[r2SCAN] Mn3Zn5 [Cmmm]: unit-cell volume (16 atoms) = 225.3 Å³
[r2SCAN+D3(BJ)] 1T-tantalum disulfide: unit cell volume = 58.03 Å³, number of atoms in the cell = 3
[PBEsol] Ca4Zn4S5Se3 [P3m1]: volume of the unit cell (16 atoms) = 406.4 Å³
[r2SCAN] CdPbSnSe3 [P3m1]: unit-cell volume = 159.3 Å³, number of atoms in the cell = 6, volume per atom = 26.55 Å³
[r2SCAN+rVV10] SrRhCoSn2 [P4/nmm]: cell volume = 208.2 Å³, number of atoms in the cell = 10, volume per atom = 20.82 Å³
[PBEsol] Pb3Mg2S5 [R-3m]: volume of the unit cell (hexagonal axes, Z = 3) = 671.1 Å³
[r2SCAN] NaScSiO4 [Pnma]: volume of the unit cell (Z = 4) = 326.5 Å³
[r2SCAN+rVV10] BiZn6IO12 [R-3]: volume of the conventional unit cell (hexagonal axes, 60 atoms) = 698.4 Å³, volume per atom = 11.64 Å³
[r2SCAN+rVV10] LuCoScSbI2 [R3m]: volume of the conventional unit cell (hexagonal axes) = 496.3 Å³, number of atoms in the cell = 18, volume per atom = 27.57 Å³
[PBEsol] Ti4PtAl5 [P4/mmm]: unit cell volume (Z = 1) = 155.0 Å³
[PET-OMat-S (machine-learned potential)] NbCuBr2F [P2/m] (remark: doubtful: it relaxed to a cell whose proportions differ from the given one's by over 8%): cell volume (5 atoms) = 112.3 Å³
[SevenNet-0 (machine-learned potential)] MnVCo4Sn6 [Immm]: conventional cell volume = 434.2 Å³, number of formula units Z = 2